Co-Zn-Al compound CoZnAl (F4̄3m) / PBEsol / conventional cell volume: 173.1 Å³ / number of atoms in the cell: 12 / volume per atom: 14.42 Å³
LiMg2F5 (Pmn21) / r2SCAN / cell volume V (16 atoms): 169.3 Å³
β-NaFeO2-type LiInSe₂ / PBE / unit cell volume: 434.2 Å³ / number of atoms in the cell: 16
ordered Mg₀.₄Zn₀.₆S (R3m) / PBEsol / unit cell volume (hexagonal axes): 614.8 Å³ / number of atoms in the cell: 30
ordered Sn₀.₇₅Ge₀.₂₅O (Cm) / rev-vdW-DF2 / unit cell volume (16 atoms): 273.1 Å³
Mn3N (P6322) / r2SCAN (remark: doubtful) / unit cell volume (8 atoms): 93.10 Å³ / volume per atom: 11.64 Å³
HgZn₂SeTe₂ (I4̄m2) / PBE / conventional cell volume (12 atoms): 356.2 Å³
manganese platinum fluoride MnPtF₆ (R3̄) / r2SCAN (remark: not the ground state) / volume of the conventional unit cell (hexagonal axes, 24 atoms): 318.5 Å³
strontium vanadium oxide Sr₆VO₈ (Fm3̄m) / r2SCAN / unit cell volume (Z = 4): 1001 Å³
alpha-V₂O₅ / SevenNet-0 (machine-learned potential) (remark: doubtful: it relaxed to a cell whose proportions differ from the given one's by over 8%) / volume of the conventional unit cell (14 atoms): 202.3 Å³
BaMg2As2 (I4/mmm) / r2SCAN / unit cell volume: 258.9 Å³ / number of formula units Z: 2 / volume per atom: 25.89 Å³
Hf-Pt-Bi compound Hf₆PtBi₂ (P6̄2m) / r2SCAN / unit cell volume: 197.5 Å³ / number of atoms in the cell: 9
europium palladium gold hydride Eu₂Pd₅AuH (Ima2) / r2SCAN / conventional cell volume: 605.9 Å³ / number of formula units Z: 4
RhZn13 (C2/m) / r2SCAN / volume of the unit cell: 399.0 Å³ / number of formula units Z: 2
Pr3Mn9Ga2Ge3 (Pm) / PBE / unit cell volume (17 atoms): 296.8 Å³
lanthanum aluminum oxide La₃AlO (Pm3̄m) / PBEsol+D3(BJ) / volume of the conventional unit cell: 118.2 Å³ / number of formula units Z: 1
francium yttrium indium iodide Fr₂YInI₆ (Fm3̄m) / r2SCAN+rVV10 / conventional cell volume: 1956 Å³ / number of formula units Z: 4 / volume per atom: 48.90 Å³
YTaRu₃OsSn₂ (Pmm2) / r2SCAN / volume of the unit cell (Z = 1): 134.8 Å³
Nb-Ni-In-Bi compound Nb₂Ni₈InBi₂ (I4/mmm) / r2SCAN / volume of the unit cell: 423.3 Å³ / number of atoms in the cell: 26
hafnium zirconium platinum sulfide HfZrPtS₆ (P3m1) / LDA / unit cell volume (Z = 1): 174.6 Å³ / volume per atom: 19.40 Å³
InAsF₆ (R3̄) / PBEsol / unit cell volume (hexagonal axes): 373.4 Å³ / number of formula units Z: 3
rubidium copper oxide RbCuO (I4/mmm) / PBE / conventional cell volume: 548.4 Å³ / number of formula units Z: 8 / volume per atom: 22.85 Å³
MgCN₂ (R3̄m) / HSE06 / cell volume V (hexagonal axes): 130.9 Å³ / number of atoms in the cell: 12
zinc zirconium fluoride ZnZrF₆ (R3̄) / r2SCAN / unit-cell volume (hexagonal axes): 352.6 Å³ / number of atoms in the cell: 24